First-principles data

Task: estimate the DFT (r2SCAN) result for NiZr6Ge2 (space group P-62m, hexagonal).
Answer: elastic constant C11 212 GPa, elastic constant C12 79.0 GPa, elastic constant C13 91.2 GPa, elastic constant C33 173 GPa and elastic constant C44 70.7 GPa

Task: estimate the DFT (r2SCAN) result for Ir3B2 (space group Fdd2, orthorhombic).
Answer: elastic constant C44 196 GPa, elastic constant C55 40.2 GPa and elastic constant C66 47.6 GPa

Task: estimate the DFT (r2SCAN) result for ScY12La3 (space group P4/mmm, tetragonal).
Answer: elastic constant C11 55.3 GPa, elastic constant C12 30.6 GPa, elastic constant C13 25.6 GPa, elastic constant C33 59.2 GPa, elastic constant C44 35.9 GPa and elastic constant C66 38.1 GPa

Q: What does DFT (r2SCAN) give for Au2Ba4O (space group P2_1/m, monoclinic) (remark: elastically unstable)?
A: The elastic constant C11 is 39.0 GPa, the elastic constant C12 is 13.3 GPa, the elastic constant C13 is 19.6 GPa, the elastic constant C22 is 19.9 GPa, the elastic constant C23 is 13.3 GPa and the elastic constant C33 is 43.7 GPa.